We ran DFT (r2SCAN) on Ba3AlSiH5 in R3m and found that its unit cell volume (hexagonal axes) is 629.7 Å³ and its number of atoms in the cell is 30.